DFT results

At the HSE06 with spin–orbit coupling level, CuRhS2 (R-3m, rhombohedral) shows an intrinsic thermopower at 900 K with a scattering rate proportional to the density of states of -829 μV/K.

At the r2SCAN with spin–orbit coupling level, NaCu3Te2 (R-3m, rhombohedral) (remark: The undoped crystal's own electrons and holes change the coefficient by 10 μV/K or more up to 10¹⁸ per cm³ at 600 K and up to 10¹⁹ at 900 K, and the second set's often at heavier doping and lower temperature too. Those values, of which some even have their sign reversed, hang on the gap, and on giving electrons and holes the same relaxation time. r2SCAN usually makes a gap too narrow. HSE06 gives these bands a gap of 0.79 eV) shows an intrinsic thermopower at room temperature with a scattering rate proportional to the density of states of -666 μV/K, an intrinsic thermopower at 600 K with a scattering rate proportional to the density of states of -349 μV/K and an intrinsic thermopower at 900 K with a scattering rate proportional to the density of states of -239 μV/K.

According to HSE06 with spin–orbit coupling, Ba2ZnZrS5 (Cmc21, orthorhombic) has an intrinsic thermopower at 900 K with a scattering rate proportional to the density of states of -951 μV/K.

According to r2SCAN with spin–orbit coupling, BiScTe3 (R3m) (remark: The undoped crystal's own electrons and holes change the coefficient by 10 μV/K or more up to 10¹⁹ per cm³ at 300 K, up to 10¹⁹ at 600 K and up to 10²⁰ at 900 K, and the second set's often at heavier doping and lower temperature too. Those values hang on the gap, and on giving electrons and holes the same relaxation time. r2SCAN usually makes a gap too narrow. HSE06 gives these bands a gap of 0.02 eV) has an intrinsic thermopower at room temperature with a scattering rate proportional to the density of states of 32 μV/K and an intrinsic thermopower at 600 K with a scattering rate proportional to the density of states of 24 μV/K.

At the r2SCAN with spin–orbit coupling level, SrP3 (C2/m, monoclinic) (remark: The undoped crystal's own electrons and holes change the coefficient by 10 μV/K or more up to 10¹⁹ per cm³ at 300 K, up to 10²⁰ at 600 K and up to 10²⁰ at 900 K, and the second set's often at heavier doping and lower temperature too. Those values hang on the gap, and on giving electrons and holes the same relaxation time. r2SCAN can close a real gap. HSE06 gives these bands a gap of 0.31 eV) shows an intrinsic thermopower at room temperature with a scattering rate proportional to the density of states of -46 μV/K, an intrinsic thermopower at 600 K with a scattering rate proportional to the density of states of -44 μV/K and an intrinsic thermopower at 900 K with a scattering rate proportional to the density of states of -36 μV/K.

At the HSE06 with spin–orbit coupling level, RuAsP (Pmn21, orthorhombic) shows an intrinsic thermopower at 600 K with a scattering rate proportional to the density of states of 407 μV/K and an intrinsic thermopower at 900 K with a scattering rate proportional to the density of states of 139 μV/K.

According to r2SCAN with spin–orbit coupling, Sr2Bi3 (Pnna, orthorhombic) (remark: The undoped crystal's own electrons and holes change the coefficient by 10 μV/K or more up to 10²¹ per cm³ at 300 K, up to 10²¹ at 600 K and up to 10²¹ at 900 K, and the second set's often at heavier doping and lower temperature too. Those values, of which some even have their sign reversed, hang on the overlap, and on giving electrons and holes the same relaxation time. r2SCAN can close a real gap. HSE06 gives these bands no gap) has an intrinsic thermopower at room temperature with a scattering rate proportional to the density of states of -6 μV/K, an intrinsic thermopower at 600 K with a scattering rate proportional to the density of states of -11 μV/K and an intrinsic thermopower at 900 K with a scattering rate proportional to the density of states of -19 μV/K.

According to HSE06 with spin–orbit coupling, LiBaAs (P-6m2, hexagonal) has an intrinsic thermopower at 600 K with a scattering rate proportional to the density of states of -760 μV/K and an intrinsic thermopower at 900 K with a scattering rate proportional to the density of states of -490 μV/K.

At the HSE06 with spin–orbit coupling level, Cs2Ni3Se4 (Fmmm) shows an intrinsic thermopower at 900 K with a scattering rate proportional to the density of states of 383 μV/K.

At the r2SCAN with spin–orbit coupling level, Ca3GeO (Pnma, orthorhombic) (remark: The undoped crystal's own electrons and holes change the coefficient by 10 μV/K or more up to 10¹⁸ per cm³ at 600 K and up to 10¹⁹ at 900 K, and the second set's often at heavier doping and lower temperature too. Those values hang on the gap, and on giving electrons and holes the same relaxation time. r2SCAN usually makes a gap too narrow. HSE06 gives these bands a gap of 0.65 eV) shows an intrinsic thermopower at 900 K with a scattering rate proportional to the density of states of 35 μV/K.

At the HSE06 with spin–orbit coupling level, Ba2ZnBiAs (P21/m) shows an intrinsic thermopower at room temperature with a scattering rate proportional to the density of states of 940 μV/K, an intrinsic thermopower at 600 K with a scattering rate proportional to the density of states of 472 μV/K and an intrinsic thermopower at 900 K with a scattering rate proportional to the density of states of 314 μV/K.

According to r2SCAN with spin–orbit coupling, ZnAl2B28 (P1) (remark: The undoped crystal's own electrons and holes change the coefficient by 10 μV/K or more up to 10¹⁹ per cm³ at 900 K, and the second set's often at heavier doping and lower temperature too. Those values hang on the gap, and on giving electrons and holes the same relaxation time. r2SCAN usually makes a gap too narrow. HSE06 gives these bands a gap of 1.27 eV) has an intrinsic thermopower at 600 K with a scattering rate proportional to the density of states of -110 μV/K and an intrinsic thermopower at 900 K with a scattering rate proportional to the density of states of -96 μV/K.

At the r2SCAN with spin–orbit coupling level, BiInTe2 (R3m, rhombohedral) (remark: The undoped crystal's own electrons and holes change the coefficient by 10 μV/K or more up to 10²⁰ per cm³ at 300 K, up to 10²⁰ at 600 K and up to 10²⁰ at 900 K, and the second set's often at heavier doping and lower temperature too. Those values hang on the overlap, and on giving electrons and holes the same relaxation time. r2SCAN can close a real gap. HSE06 gives these bands no gap) shows an intrinsic thermopower at room temperature with a scattering rate proportional to the density of states of 6 μV/K, an intrinsic thermopower at 600 K with a scattering rate proportional to the density of states of 4 μV/K and an intrinsic thermopower at 900 K with a scattering rate proportional to the density of states of 3 μV/K.

At the HSE06 with spin–orbit coupling level, Nb2FePdSn2 (I-42d) shows an intrinsic thermopower at 600 K with a scattering rate proportional to the density of states of -468 μV/K and an intrinsic thermopower at 900 K with a scattering rate proportional to the density of states of -315 μV/K.

According to r2SCAN with spin–orbit coupling, Be2Ge2As3P (C2) (remark: The undoped crystal's own electrons and holes change the coefficient by 10 μV/K or more up to 10¹⁸ per cm³ at 900 K, and the second set's often at heavier doping and lower temperature too. Those values hang on the gap, and on giving electrons and holes the same relaxation time. r2SCAN usually makes a gap too narrow. HSE06 gives these bands a gap of 1.24 eV) has an intrinsic thermopower at 600 K with a scattering rate proportional to the density of states of 87 μV/K and an intrinsic thermopower at 900 K with a scattering rate proportional to the density of states of 31 μV/K.

According to HSE06 with spin–orbit coupling, BaAg2SiTe3Se (P1, triclinic) has an intrinsic thermopower at room temperature with a scattering rate proportional to the density of states of 251 μV/K, an intrinsic thermopower at 600 K with a scattering rate proportional to the density of states of 137 μV/K and an intrinsic thermopower at 900 K with a scattering rate proportional to the density of states of 102 μV/K.

According to HSE06 with spin–orbit coupling, Bi4As2S3 (P-3m1) has an intrinsic thermopower at room temperature with a scattering rate proportional to the density of states of -135 μV/K, an intrinsic thermopower at 600 K with a scattering rate proportional to the density of states of -90 μV/K and an intrinsic thermopower at 900 K with a scattering rate proportional to the density of states of -109 μV/K.

According to HSE06 with spin–orbit coupling, Sc2TeS2 (Immm, orthorhombic) has an intrinsic thermopower at 900 K with a scattering rate proportional to the density of states of 612 μV/K.

According to HSE06 with spin–orbit coupling, CuAlOSe (P4/nmm, tetragonal) has an intrinsic thermopower at room temperature with a scattering rate proportional to the density of states of -43 μV/K, an intrinsic thermopower at 600 K with a scattering rate proportional to the density of states of -37 μV/K and an intrinsic thermopower at 900 K with a scattering rate proportional to the density of states of -27 μV/K.

According to r2SCAN with spin–orbit coupling, Hg2CdTe3 (Cc, monoclinic) (remark: The undoped crystal's own electrons and holes change the coefficient by 10 μV/K or more up to 10¹⁹ per cm³ at 300 K, up to 10¹⁹ at 600 K and up to 10²⁰ at 900 K, and the second set's often at heavier doping and lower temperature too. Those values, of which some even have their sign reversed, hang on the gap, and on giving electrons and holes the same relaxation time. r2SCAN can close a real gap. HSE06 gives these bands a gap of 0.18 eV) has an intrinsic thermopower at room temperature with a scattering rate proportional to the density of states of -47 μV/K, an intrinsic thermopower at 600 K with a scattering rate proportional to the density of states of -41 μV/K and an intrinsic thermopower at 900 K with a scattering rate proportional to the density of states of -38 μV/K.

At the HSE06 with spin–orbit coupling level, Cu2HgO4 (I41/a) shows an intrinsic thermopower at 900 K with a scattering rate proportional to the density of states of -888 μV/K.

According to r2SCAN with spin–orbit coupling, LuCuSn (P63mc, hexagonal) (remark: The undoped crystal's own electrons and holes change the coefficient by 10 μV/K or more up to 10²¹ per cm³ at 300 K, up to 10²¹ at 600 K and up to 10²¹ at 900 K, and the second set's often at heavier doping and lower temperature too. Those values, of which some even have their sign reversed, hang on the overlap, and on giving electrons and holes the same relaxation time. r2SCAN can close a real gap. HSE06 gives these bands no gap) has an intrinsic thermopower at room temperature with a scattering rate proportional to the density of states of 2 μV/K, an intrinsic thermopower at 600 K with a scattering rate proportional to the density of states of 1 μV/K and an intrinsic thermopower at 900 K with a scattering rate proportional to the density of states of -1 μV/K.

At the HSE06 with spin–orbit coupling level, ZnRh2Se4 (Fd-3m, cubic) shows an intrinsic thermopower at 600 K with a scattering rate proportional to the density of states of -955 μV/K and an intrinsic thermopower at 900 K with a scattering rate proportional to the density of states of -639 μV/K.

At the r2SCAN with spin–orbit coupling level, FeSi4P4 (P1, triclinic) (remark: The undoped crystal's own electrons and holes change the coefficient by 10 μV/K or more up to 10¹⁸ per cm³ at 900 K, and the second set's often at heavier doping and lower temperature too. Those values hang on the gap, and on giving electrons and holes the same relaxation time. r2SCAN usually makes a gap too narrow. HSE06 gives these bands a gap of 1.76 eV) shows an intrinsic thermopower at 600 K with a scattering rate proportional to the density of states of -1014 μV/K and an intrinsic thermopower at 900 K with a scattering rate proportional to the density of states of -703 μV/K.